{"compound": "Y2TeSe2", "space_group": "Immm, No. 71", "system": "at 600 K", "method": "r2SCAN+rVV10", "frequency below which heat is carried in 100 nm grains (50%) [cm-1]": 69, "frequency below which heat is carried in 100 nm grains (90%) [cm-1]": 153}
{"compound": "Ca2Mg(CO3)3", "space_group": "P31c, No. 159", "system": "at 300 K", "method": "DFT (r2SCAN)", "frequency below which heat is carried in 100 nm grains (50%) [cm-1]": 84}
{"compound": "cobalt(II) chromite spinel", "system": "at 600 K", "method": "r2SCAN+U", "frequency below which heat is carried in 100 nm grains (50%) [cm-1]": 125, "frequency below which heat is carried in 100 nm grains (90%) [cm-1]": 290}
{"compound": "BiIrS", "space_group": "P213, No. 198", "system": "at 300 K", "method": "DFT (r2SCAN)", "frequency below which heat is carried in 100 nm grains (50%) [cm-1]": 65, "frequency below which heat is carried in 100 nm grains (90%) [cm-1]": 101}
{"compound": "YSbSe3", "space_group": "P21/m, No. 11", "system": "at 600 K", "method": "r2SCAN+rVV10", "frequency below which heat is carried in 100 nm grains (50%) [cm-1]": 41, "frequency below which heat is carried in 100 nm grains (90%) [cm-1]": 103}
{"compound": "MgMn2V2O8", "space_group": "Amm2, No. 38", "system": "at 600 K", "method": "r2SCAN+U", "frequency below which heat is carried in 100 nm grains (50%) [cm-1]": 78, "frequency below which heat is carried in 100 nm grains (90%) [cm-1]": 329}
{"compound": "CuPdTeO6", "space_group": "C2/c, No. 15", "system": "at 300 K", "method": "DFT (r2SCAN)", "frequency below which heat is carried in 100 nm grains (50%) [cm-1]": 88, "frequency below which heat is carried in 100 nm grains (90%) [cm-1]": 234}
{"compound": "NiPdF6", "space_group": "R-3, No. 148", "system": "at 600 K", "method": "r2SCAN+U", "frequency below which heat is carried in 100 nm grains (50%) [cm-1]": 78, "frequency below which heat is carried in 100 nm grains (90%) [cm-1]": 179}
{"compound": "calcite-type indium orthoborate", "space_group": "R-3c, No. 167", "system": "at 600 K", "method": "DFT (r2SCAN)", "frequency below which heat is carried in 100 nm grains (50%) [cm-1]": 107, "frequency below which heat is carried in 100 nm grains (90%) [cm-1]": 217}
{"compound": "Cu2GaBSe4", "space_group": "I-4, No. 82", "system": "at 300 K", "method": "DFT (r2SCAN)", "frequency below which heat is carried in 100 nm grains (50%) [cm-1]": 50, "frequency below which heat is carried in 100 nm grains (90%) [cm-1]": 104}
{"compound": "RbPdAlF6", "space_group": "Pnma", "system": "at 300 K", "method": "DFT (r2SCAN)", "frequency below which heat is carried in 100 nm grains (50%) [cm-1]": 204, "frequency below which heat is carried in 100 nm grains (90%) [cm-1]": 557}
{"compound": "ZnMnTe2", "space_group": "R3m, No. 160", "system": "at 300 K", "method": "r2SCAN+rVV10", "frequency below which heat is carried in 100 nm grains (50%) [cm-1]": 44, "frequency below which heat is carried in 100 nm grains (90%) [cm-1]": 89}
{"compound": "ScIn2CrO6", "space_group": "R3, No. 146", "system": "at 300 K", "method": "r2SCAN+U", "frequency below which heat is carried in 100 nm grains (50%) [cm-1]": 90, "frequency below which heat is carried in 100 nm grains (90%) [cm-1]": 239}
{"compound": "NaBaBi", "space_group": "P-62m", "system": "at 300 K", "method": "r2SCAN+rVV10", "frequency below which heat is carried in 100 nm grains (50%) [cm-1]": 43, "frequency below which heat is carried in 100 nm grains (90%) [cm-1]": 65}
{"compound": "CaFeGaO4", "space_group": "Cmcm, No. 63", "system": "at 600 K", "method": "r2SCAN+U", "frequency below which heat is carried in 100 nm grains (50%) [cm-1]": 101, "frequency below which heat is carried in 100 nm grains (90%) [cm-1]": 259}
{"compound": "olivine-type Ca2SiSe4", "system": "at 600 K", "method": "r2SCAN+rVV10", "frequency below which heat is carried in 100 nm grains (50%) [cm-1]": 42, "frequency below which heat is carried in 100 nm grains (90%) [cm-1]": 121}
{"compound": "HoP5 (holmium pentaphosphide)", "space_group": "P21/m, No. 11", "system": "at 600 K", "method": "DFT (r2SCAN)", "frequency below which heat is carried in 100 nm grains (50%) [cm-1]": 66, "frequency below which heat is carried in 100 nm grains (90%) [cm-1]": 166}
{"compound": "Mg14NiMnO16", "space_group": "P4/mmm", "system": "at 300 K", "method": "r2SCAN+U", "frequency below which heat is carried in 100 nm grains (50%) [cm-1]": 165, "frequency below which heat is carried in 100 nm grains (90%) [cm-1]": 372}
{"compound": "Ca2LaRuO6", "space_group": "Pc, No. 7", "system": "at 300 K", "method": "DFT (r2SCAN)", "frequency below which heat is carried in 100 nm grains (50%) [cm-1]": 57, "frequency below which heat is carried in 100 nm grains (90%) [cm-1]": 267}
{"compound": "Ba4Mn3O7(BO3)", "space_group": "Amm2", "system": "at 300 K", "method": "r2SCAN+U", "frequency below which heat is carried in 100 nm grains (50%) [cm-1]": 203, "frequency below which heat is carried in 100 nm grains (90%) [cm-1]": 418}
{"compound": "Bi3FeO7", "space_group": "P21", "system": "at 600 K", "method": "r2SCAN+U", "frequency below which heat is carried in 100 nm grains (50%) [cm-1]": 39, "frequency below which heat is carried in 100 nm grains (90%) [cm-1]": 203}
{"compound": "KZn4SbO7", "space_group": "P63mc", "system": "at 300 K", "method": "DFT (r2SCAN)", "frequency below which heat is carried in 100 nm grains (50%) [cm-1]": 69, "frequency below which heat is carried in 100 nm grains (90%) [cm-1]": 162}
{"compound": "MgMnSc4S8", "space_group": "R3m, No. 160", "system": "at 600 K", "method": "DFT (r2SCAN)", "frequency below which heat is carried in 100 nm grains (50%) [cm-1]": 53, "frequency below which heat is carried in 100 nm grains (90%) [cm-1]": 155}
{"compound": "SbSBr (antimony sulfide bromide)", "space_group": "Pnma, No. 62", "system": "at 300 K", "method": "r2SCAN+rVV10", "frequency below which heat is carried in 100 nm grains (50%) [cm-1]": 44, "frequency below which heat is carried in 100 nm grains (90%) [cm-1]": 108}
{"compound": "BiFeSbO6", "space_group": "P-3, No. 147", "system": "at 300 K", "method": "r2SCAN+U", "frequency below which heat is carried in 100 nm grains (50%) [cm-1]": 64, "frequency below which heat is carried in 100 nm grains (90%) [cm-1]": 234}
{"compound": "K2NaAlO3", "space_group": "Cmme, No. 67", "system": "at 300 K", "method": "DFT (r2SCAN)", "frequency below which heat is carried in 100 nm grains (50%) [cm-1]": 94, "frequency below which heat is carried in 100 nm grains (90%) [cm-1]": 397}
{"compound": "NiU3O10", "space_group": "P-1, No. 2", "system": "at 600 K", "method": "r2SCAN+U", "frequency below which heat is carried in 100 nm grains (50%) [cm-1]": 62, "frequency below which heat is carried in 100 nm grains (90%) [cm-1]": 450}
{"compound": "scheelite-type silver pertechnetate", "system": "at 300 K", "method": "DFT (r2SCAN)", "frequency below which heat is carried in 100 nm grains (50%) [cm-1]": 61, "frequency below which heat is carried in 100 nm grains (90%) [cm-1]": 358}
{"compound": "MgSnN2 (magnesium tin nitride)", "space_group": "I-42d, No. 122", "system": "at 600 K", "method": "DFT (r2SCAN)", "frequency below which heat is carried in 100 nm grains (50%) [cm-1]": 96, "frequency below which heat is carried in 100 nm grains (90%) [cm-1]": 250}
{"compound": "SrLaGa3O7", "space_group": "Cmm2, No. 35", "system": "at 300 K", "method": "DFT (r2SCAN)", "frequency below which heat is carried in 100 nm grains (50%) [cm-1]": 65, "frequency below which heat is carried in 100 nm grains (90%) [cm-1]": 355}
{"compound": "ScOI (scandium oxyiodide)", "space_group": "C2/m, No. 12", "system": "at 600 K", "method": "r2SCAN+rVV10", "frequency below which heat is carried in 100 nm grains (50%) [cm-1]": 74, "frequency below which heat is carried in 100 nm grains (90%) [cm-1]": 475}
{"compound": "Na2GeO3 (sodium metagermanate)", "space_group": "Cmc21, No. 36", "system": "at 300 K", "method": "DFT (r2SCAN)", "frequency below which heat is carried in 100 nm grains (50%) [cm-1]": 79, "frequency below which heat is carried in 100 nm grains (90%) [cm-1]": 214}